{"compound": "orthorhombic Pb2Sn2SSe2Te", "space_group": "Pmm2", "method": "PBEsol", "conventional cell volume (8 atoms) [Å³]": 227.5}